{"formula": "BaPtGe2", "sg": "R-3m", "xc": "DFT-LDA", "cell volume (hexagonal axes, Z = 3) [Å³]": 270.9}
{"formula": "Ag", "sg": "Fm-3m", "xc": "PBE+rVV10L", "cell volume (4 atoms) [Å³]": 69.51}
{"formula": "Fe2TlS2", "sg": "I4/mmm", "xc": "AM05", "volume of the conventional unit cell [Å³]": 168.9, "number of formula units Z": 2}
{"formula": "LuZnTlC2", "sg": "P-4m2", "xc": "SevenNet-0 (machine-learned potential)", "cell volume (Z = 1) [Å³]": 85.51}
{"formula": "Rb4LuBi(IO3)10", "sg": "C2", "xc": "r²SCANh", "volume of the unit cell [Å³]": 1569, "number of formula units Z": 2, "volume per atom [Å³]": 17.05}
{"formula": "Fe4Pt4Ge", "sg": "I4/mmm", "xc": "r2SCAN meta-GGA", "volume of the unit cell [Å³]": 250.2, "number of atoms in the cell": 18}
{"formula": "Cd3SnS3Te", "sg": "Amm2", "xc": "PET-OMAD-S (machine-learned potential)", "volume of the unit cell [Å³]": 362.8, "number of formula units Z": 2}
{"formula": "Mn3FeC2", "sg": "Pm", "xc": "r2SCAN meta-GGA", "cell volume [Å³]": 60.96, "number of atoms in the cell": 6, "volume per atom [Å³]": 10.16}
{"formula": "CSi3", "sg": "P3m1", "xc": "GFN1-xTB (tight binding)", "volume of the unit cell [Å³]": 65.15, "number of atoms in the cell": 4}
{"formula": "BaAuAs", "sg": "Cmcm", "xc": "r²SCAN+rVV10", "unit cell volume (Z = 4) [Å³]": 345.0, "volume per atom [Å³]": 28.75}
{"formula": "Zr2MnPt9", "sg": "P4/mmm", "xc": "BEEF-vdW", "volume of the conventional unit cell (12 atoms) [Å³]": 196.8, "volume per atom [Å³]": 16.40}
{"formula": "Pd2CuIn", "sg": "I4/mmm", "xc": "HSE06 hybrid DFT", "cell volume V [Å³]": 123.0, "number of atoms in the cell": 8, "volume per atom [Å³]": 15.38}
{"formula": "ThO(CN2)", "sg": "P21/m", "xc": "r2SCAN meta-GGA", "unit cell volume (10 atoms) [Å³]": 130.4}
{"formula": "CuAsTe", "sg": "Pnma", "xc": "DFT (PBEsol)", "unit-cell volume [Å³]": 289.9, "number of atoms in the cell": 12}
{"formula": "CoNiAg4", "sg": "P4/mmm", "xc": "DFT (PBEsol)", "unit cell volume (Z = 1) [Å³]": 87.51, "volume per atom [Å³]": 14.59}
{"formula": "Pr9In2As8", "sg": "R-3m", "xc": "r²SCAN+rVV10", "unit cell volume (hexagonal axes, Z = 3) [Å³]": 1622}
{"formula": "CrFePtNi", "sg": "Pmm2", "xc": "DFT (PBEsol)", "unit-cell volume (4 atoms) [Å³]": 48.53}
{"formula": "ScHf5", "sg": "P-62m", "xc": "HSE06 hybrid DFT", "volume of the unit cell (Z = 1) [Å³]": 137.7, "volume per atom [Å³]": 22.95}
{"formula": "NaPd3HgPb4", "sg": "P6/mmm", "xc": "r2SCAN meta-GGA", "volume of the conventional unit cell [Å³]": 224.9, "number of atoms in the cell": 9}
{"formula": "VRu4Ge3", "sg": "I4/mmm", "xc": "PET-OMat-S (machine-learned potential)", "conventional cell volume (16 atoms) [Å³]": 221.9}
{"formula": "MgSnHg2S4", "sg": "Cm", "xc": "HISS", "unit-cell volume (16 atoms) [Å³]": 383.6}
{"formula": "Au9Ti24N16", "sg": "Cm", "xc": "r2SCAN meta-GGA", "unit cell volume [Å³]": 1200, "number of formula units Z": 2, "volume per atom [Å³]": 12.25}
{"formula": "SrAgGe", "sg": "Imm2", "xc": "r2SCAN meta-GGA", "unit cell volume [Å³]": 286.6, "number of formula units Z": 4}
{"formula": "zircon-type holmium chromate", "xc": "HSE06 hybrid DFT", "unit cell volume (Z = 4) [Å³]": 310.3, "volume per atom [Å³]": 12.93}
{"formula": "In2Ga3P3Bi2", "sg": "R3m", "xc": "DFT (PBEsol)", "unit cell volume (hexagonal axes, 30 atoms) [Å³]": 796.4}
{"formula": "NaPu2F8", "sg": "P-1", "xc": "r²SCAN+U", "cell volume [Å³]": 151.4, "number of atoms in the cell": 11}
{"formula": "La2NiSi3", "sg": "Pmm2", "xc": "r²SCAN+rVV10", "volume of the unit cell (6 atoms) [Å³]": 125.2, "volume per atom [Å³]": 20.86}
{"formula": "ZnSn2O5", "sg": "Cmcm", "xc": "MACE-MPA-0+D3(BJ) (machine-learned potential)", "unit cell volume [Å³]": 425.7, "number of formula units Z": 4, "volume per atom [Å³]": 13.30}
{"formula": "Sr3SSe2", "sg": "P-6m2", "xc": "DFT (PBE)", "unit cell volume [Å³]": 363.3, "number of formula units Z": 2, "volume per atom [Å³]": 30.27}
{"formula": "KZrTe2", "sg": "R3m", "xc": "HSE06 hybrid DFT", "cell volume V (hexagonal axes, 12 atoms) [Å³]": 374.6}
{"formula": "Sc2Zn2In", "sg": "P4/mbm", "xc": "r2SCAN meta-GGA", "cell volume [Å³]": 192.8, "number of atoms in the cell": 10}
{"formula": "Rb2Zn2ThSeS4", "sg": "C2/m", "xc": "r2SCAN meta-GGA", "cell volume (20 atoms) [Å³]": 560.2, "volume per atom [Å³]": 28.01}